Calculations on FeNiPd6 [P4/mmm] with DFT (r2SCAN) yield a Fe 3d orbital occupancy per atom of 6.3, a normalized first moment of the occupied Fe 3d projected density of states about E_F of -4.09 eV, a Ni 3d orbital occupancy per atom of 8.6, a normalized first moment of the occupied Ni 3d projected density of states about E_F of -2.36 eV, a Pd 4d orbital occupancy per atom of 9.3 and a normalized first moment of the occupied Pd 4d projected density of states about E_F of -2.90 eV.
With DFT (r2SCAN), we obtain for Ti3Co4Sn [P4/mmm] a Ti 3d orbital occupancy per atom of 2.9, a normalized first moment of the occupied Ti 3d projected density of states about E_F of -2.39 eV, a Co 3d orbital occupancy per atom of 7.8, a normalized first moment of the occupied Co 3d projected density of states about E_F of -2.52 eV, a Sn 5s orbital occupancy per atom of 1.4 and a normalized first moment of the occupied Sn 5s projected density of states about E_F of -8.96 eV.
With DFT (r2SCAN), we obtain for Zn6CuPd3 [P21/m] a Pd 4d orbital occupancy per atom of 9.6, a normalized first moment of the occupied Pd 4d projected density of states about E_F of -3.38 eV, a Cu 3d orbital occupancy per atom of 9.8, a normalized first moment of the occupied Cu 3d projected density of states about E_F of -3.23 eV, a Zn 3d orbital occupancy per atom of 10 and a normalized first moment of the occupied Zn 3d projected density of states about E_F of -7.65 eV.
With DFT (r2SCAN), we obtain for SrY3 [P-6m2] an Y 4d orbital occupancy per atom of 2.0 and a normalized first moment of the occupied Y 4d projected density of states about E_F of -0.83 eV.
With r2SCAN+rVV10, we obtain for C18H30Br2N6O8 [P-1] a N 2p orbital occupancy per atom of 3.2, an occupied N 2p band center relative to the valence band maximum of -6.30 eV, a Br 4p orbital occupancy per atom of 5.7 and an occupied Br 4p band center relative to the valence band maximum of -0.72 eV.
Calculations on Pm2PrK3O6 [C2/m] with DFT (r2SCAN) yield a K 3p orbital occupancy per atom of 6.0, an occupied K 3p band center relative to the valence band maximum of -12.18 eV, a Pr 5d orbital occupancy per atom of 1.3, an occupied Pr 5d band center relative to the valence band maximum of -1.44 eV, a Pm 5d orbital occupancy per atom of 1.3 and an occupied Pm 5d band center relative to the valence band maximum of -1.43 eV.
Calculations on C12H17NO7 [C2] with r2SCAN+rVV10 yield a N 2p orbital occupancy per atom of 3.9 and an occupied N 2p band center relative to the valence band maximum of -5.09 eV.
Calculations on C26H36N2O10Zn [C2] with r2SCAN+rVV10 yield a C 2p orbital occupancy per atom of 2.8, an occupied C 2p band center relative to the valence band maximum of -4.20 eV, an O 2p orbital occupancy per atom of 4.8 and an occupied O 2p band center relative to the valence band maximum of -3.54 eV.
Calculations on Yb2NpO6 [P42/mnm] with r2SCAN+U yield a Np 5f orbital occupancy per atom of 3.5, an occupied Np 5f band center relative to the valence band maximum of -1.64 eV, an O 2p orbital occupancy per atom of 4.7 and an occupied O 2p band center relative to the valence band maximum of -2.32 eV.
Calculations on Fe7Y3B2 [P63/mmc] with DFT (r2SCAN) yield an Y 4d orbital occupancy per atom of 2.3, a normalized first moment of the occupied Y 4d projected density of states about E_F of -2.12 eV, a Fe 3d orbital occupancy per atom of 6.7, a normalized first moment of the occupied Fe 3d projected density of states about E_F of -2.50 eV, a B 2p orbital occupancy per atom of 2.8 and a normalized first moment of the occupied B 2p projected density of states about E_F of -3.73 eV.
Calculations on Ni2ScP2 [P4/nmm] with DFT (r2SCAN) yield a Sc 3d orbital occupancy per atom of 2.0, a normalized first moment of the occupied Sc 3d projected density of states about E_F of -2.83 eV, a Ni 3d orbital occupancy per atom of 8.8, a normalized first moment of the occupied Ni 3d projected density of states about E_F of -2.93 eV, a P 3p orbital occupancy per atom of 3.8 and a normalized first moment of the occupied P 3p projected density of states about E_F of -5.25 eV.
Calculations on RaCuS3 [P21] with r2SCAN+rVV10 yield a Cu 3d orbital occupancy per atom of 9.6, a normalized first moment of the occupied Cu 3d projected density of states about E_F of -2.63 eV, a S 3p orbital occupancy per atom of 4.8 and a normalized first moment of the occupied S 3p projected density of states about E_F of -2.98 eV.